Simulation summary

Ag3Au3Zn10 (space group P-62m) by r²SCAN -> convex hull distance ΔE_hull 82 meV/atom, cohesive energy E_c 2.16 eV per atom, N(E_F) 0.18 per eV per atom, Sommerfeld parameter γ from the bare DOS at E_F 6.9 mJ/(mol K²), theoretical density 10.16 g/cc, formation energy E_f calculated with spin–orbit coupling (SOC) -0.068 eV per atom
Co2Ga3 (space group P-3m1), double counting: fixed, bands: pbesol, kelvin: 600 by PBEsol+DMFT at 600 K with a fixed double counting -> minimum of the magnetic-ion character at the VBM and at the CBM (DMFT, 0 if gapless or if the gap is set by a wide band) 0.00 %, electronic heat capacity coefficient by DMFT 17.0 mJ/(mol K²)
Co4Pt (space group I4/m) by r²SCAN -> convex hull distance ΔE_hull 58 meV/atom, cohesive energy E_c 4.95 eV per atom, N(E_F) 0.92 per eV per atom, Sommerfeld parameter γ from the bare DOS at E_F 10.80 mJ/(mol K²), theoretical density 12.05 g/cc, formation energy E_f calculated with spin–orbit coupling (SOC) -0.033 eV per atom
ScAgSn (space group P-62m) by r2SCAN, harmonic, at constant volume -> constant-volume heat capacity at 298 K (r2SCAN, harmonic approximation) 72.0 J/(mol K)
YAsTe (space group P4/nmm) by r2SCAN+rVV10 -> convex hull distance ΔE_hull 47 meV/atom, cohesive energy E_c 4.65 eV per atom, N(E_F) 0.32 per eV per atom, Sommerfeld parameter γ from the bare DOS at E_F 2.22 mJ/(mol K²), theoretical density 6.48 g/cc, formation energy E_f calculated with spin–orbit coupling (SOC) -1.341 eV per atom
ZnTi2GeS6 (space group Imma) by PET-MAD, harmonic, at constant volume, on a structure that the potential relaxed and DFT didn't -> harmonic heat capacity at 298 K by a learned potential 227 J/(mol K)
NaSr2WO6 (space group P21/c) by r²SCAN -> convex hull distance ΔE_hull 81 meV/atom, cohesive energy E_c 5.53 eV per atom, N(E_F) 0.15 per eV per atom, Sommerfeld parameter γ from the bare DOS at E_F 3.6 mJ/(mol K²), theoretical density 5.71 g/cc, formation energy E_f calculated with spin–orbit coupling (SOC) -2.555 eV per atom
La2AsSe (space group P4/mmm) by PET-OMAD-S (machine-learned potential) -> entropy S at T = 298.15 K 168.64 J/(mol K)
RhSn (space group P-62m) by r2SCAN, harmonic -> r2SCAN ratio of the top to the bottom of the first phonon gap (1 if gapless) 1, r2SCAN-calculated energy of zero-point motion 27.2 meV/atom, r2SCAN vibrational entropy at 298 K 72.8 J/(mol K)
VO (space group P-62m) by PBEsol+DMFT -> electronic specific-heat coefficient γ 13.916 mJ/(mol K²)
VAlFe2 (space group F222) by PBEsol+DMFT -> electronic specific-heat coefficient γ 28.696 mJ/(mol K²)
BaCrPO6 (space group P312), same cell size and shape as BaMoPO6 by PBEsol+DMFT -> electronic specific-heat coefficient γ 50.823 mJ/(mol K²)